{"formula": "Mg14SiBi", "sg": "P-6m2, No. 187", "xc": "DFT-r2SCAN", "cell volume [Å³]": 354.9, "number of atoms in the cell": 16, "volume per atom [Å³]": 22.18}
{"formula": "La3N2S", "sg": "P-3m1, No. 164", "xc": "DFT-r2SCAN", "cell volume [Å³]": 124.5, "number of formula units Z": 1}